FeAs$_2$O$_6$ [C2/m], temperature: 300 K by r2SCAN+U → median speed of the phonons responsible for heat conduction along the hardest heat-flow direction 2.4 km/s, median lifetime of heat-carrying phonons along the direction of lowest thermal conductivity 15 ps
ZnGdAsO [P4/nmm], temperature: 600 K by r2SCAN → median speed of heat-carrying phonons along the highest-κ direction 1.9 km/s, median τ of heat-carrying phonons along the κ$_{max}$ direction 3.6 ps
AgAuS$_2$ (silver gold sulfide) [C2/m], temperature: 600 K by r2SCAN+rVV10 → median speed of the phonons responsible for heat conduction along the hardest heat-flow direction 0.87 km/s, median lifetime of heat-carrying phonons along the direction of lowest thermal conductivity 4.2 ps
Rb$_2$CoFeS$_4$ (rubidium cobalt iron sulfide) [Fddd], temperature: 300 K by r2SCAN+rVV10 (remark: These force constants put the top of the spectrum at 394 cm⁻¹, where frozen waves give 440, so the fit is doubtful) → median speed of heat-carrying phonons along the highest-κ direction 1.9 km/s, median τ of heat-carrying phonons along the κ$_{max}$ direction 2.9 ps
PtSn$_3$S$_8$ (platinum tin sulfide) [R$\bar{3}$m], temperature: 300 K by r2SCAN+rVV10 → median speed of the phonons responsible for heat conduction along the hardest heat-flow direction 1.4 km/s, median lifetime of heat-carrying phonons along the direction of lowest thermal conductivity 80 ps
PdBaTeO$_6$ [P312], temperature: 600 K by r2SCAN → median speed of heat-carrying phonons along the highest-κ direction 2.0 km/s, median τ of heat-carrying phonons along the κ$_{max}$ direction 4.6 ps
BiCa$_2$Sr$_2$SbO [I4mm], temperature: 600 K by r2SCAN+rVV10 → median speed of the phonons responsible for heat conduction along the hardest heat-flow direction 2.1 km/s, median lifetime of heat-carrying phonons along the direction of lowest thermal conductivity 21 ps
ordered K$_{0.5}$Na$_{0.5}$VO$_3$ [C2/c], temperature: 300 K by r2SCAN → median speed of the phonons responsible for heat conduction along the hardest heat-flow direction 1.9 km/s, median lifetime of heat-carrying phonons along the direction of lowest thermal conductivity 2.5 ps
GeSiSe$_3$ [C2/m], temperature: 600 K by r2SCAN+rVV10 → median speed of heat-carrying phonons along the highest-κ direction 2.2 km/s, median τ of heat-carrying phonons along the κ$_{max}$ direction 3.7 ps
Mo2FeCsO8 [P-3], for T = 300 K by r2SCAN+U → median speed of heat-carrying phonons along the highest-κ direction 1.6 km/s
Gd$_2$GeI$_2$ [P$\bar{3}$m1], temperature: 600 K by r2SCAN+rVV10 → median speed of the phonons responsible for heat conduction along the hardest heat-flow direction 0.99 km/s, median lifetime of heat-carrying phonons along the direction of lowest thermal conductivity 37 ps
CaGeSeO6 [P-31c], at 300 K by r2SCAN → median speed of the phonons responsible for heat conduction along the hardest heat-flow direction 2.3 km/s, median lifetime of heat-carrying phonons along the direction of lowest thermal conductivity 13 ps
MoO$_5$S [P$\bar{1}$], temperature: 300 K by r2SCAN+U → median speed of heat-carrying phonons along the highest-κ direction 4.2 km/s
BaNb$_4$O$_6$ (barium niobium oxide) [P4/mmm], temperature: 300 K by r2SCAN → median speed of heat-carrying phonons along the highest-κ direction 2.4 km/s, median τ of heat-carrying phonons along the κ$_{max}$ direction 7.9 ps
2H-molybdenum(IV) selenide, temperature: 300 K by r2SCAN+rVV10 → median speed of the phonons responsible for heat conduction along the hardest heat-flow direction 1.1 km/s, median lifetime of heat-carrying phonons along the direction of lowest thermal conductivity 56 ps
nickel phosphorus triselenide [C2/m], temperature: 300 K by r2SCAN+rVV10 → median speed of the phonons responsible for heat conduction along the hardest heat-flow direction 1.5 km/s, median lifetime of heat-carrying phonons along the direction of lowest thermal conductivity 57 ps